First-principles data

PuK2Se3 (C2/m) | HSE06 | calculated VBM–CBM gap: 1.31 eV